Calculated properties

1. BaMgH4 (space group Cmcm), electrons: r2SCAN+SOC Seebeck coefficient at 600 K (doping 1e+18 per cm³) -636 μV/K, Seebeck coefficient at 600 K (doping 1e+19 per cm³) -439 μV/K, Seebeck coefficient at 600 K (doping 1e+20 per cm³) -250 μV/K, Seebeck coefficient at 600 K (doping 1e+21 per cm³) -107 μV/K
2. ZnAl10O16 (space group R3m, rhombohedral), electron carriers: HSE06+SOC Seebeck coefficient at 600 K (doping 1e+18 per cm³) -465 μV/K, Seebeck coefficient at 600 K (doping 1e+19 per cm³) -270 μV/K, Seebeck coefficient at 600 K (doping 1e+20 per cm³) -104 μV/K
3. PdAu2F6 (space group P-1, triclinic), p-type conduction: HSE06+SOC (remark: The holes are so heavy that they may hop rather than move in bands, which the calculation assumes) Seebeck coefficient at 600 K (doping 1e+18 per cm³) 807 μV/K, Seebeck coefficient at 600 K (doping 1e+19 per cm³) 609 μV/K, Seebeck coefficient at 600 K (doping 1e+20 per cm³) 411 μV/K, Seebeck coefficient at 600 K (doping 1e+21 per cm³) 213 μV/K
4. Y2WO6 (space group P2/c, monoclinic), electron carriers: HSE06+SOC (remark: The electrons are so heavy that they may hop rather than move in bands, which the calculation assumes) Seebeck coefficient at 600 K (doping 1e+18 per cm³) -804 μV/K, Seebeck coefficient at 600 K (doping 1e+19 per cm³) -606 μV/K, Seebeck coefficient at 600 K (doping 1e+20 per cm³) -408 μV/K, Seebeck coefficient at 600 K (doping 1e+21 per cm³) -207 μV/K
5. Mg2Pt3O8 (space group C2/m, monoclinic), p-type conduction: r2SCAN+SOC Seebeck coefficient at 600 K (doping 1e+18 per cm³) 740 μV/K, Seebeck coefficient at 600 K (doping 1e+19 per cm³) 542 μV/K, Seebeck coefficient at 600 K (doping 1e+20 per cm³) 345 μV/K, Seebeck coefficient at 600 K (doping 1e+21 per cm³) 158 μV/K
6. TlVO2(SO4)·3H2O (space group P21, monoclinic), electron carriers: HSE06+SOC Seebeck coefficient at 600 K (doping 1e+18 per cm³) -785 μV/K, Seebeck coefficient at 600 K (doping 1e+19 per cm³) -586 μV/K, Seebeck coefficient at 600 K (doping 1e+20 per cm³) -388 μV/K, Seebeck coefficient at 600 K (doping 1e+21 per cm³) -186 μV/K
7. LT-TiPtGe, electron carriers: r2SCAN+SOC (remark: The undoped crystal's own electrons and holes change the coefficient by 10 μV/K or more up to 10¹⁹ per cm³ at 900 K, and the second set's often at heavier doping and lower temperature too. Those values hang on the gap, and on giving electrons and holes the same relaxation time) Seebeck coefficient at 600 K (doping 1e+18 per cm³) -657 μV/K, Seebeck coefficient at 600 K (doping 1e+19 per cm³) -460 μV/K, Seebeck coefficient at 600 K (doping 1e+20 per cm³) -271 μV/K, Seebeck coefficient at 600 K (doping 1e+21 per cm³) -139 μV/K
8. MgZrO3 (space group R-3), holes: r2SCAN+SOC Seebeck coefficient at 600 K (doping 1e+18 per cm³) 868 μV/K, Seebeck coefficient at 600 K (doping 1e+19 per cm³) 669 μV/K, Seebeck coefficient at 600 K (doping 1e+20 per cm³) 471 μV/K, Seebeck coefficient at 600 K (doping 1e+21 per cm³) 272 μV/K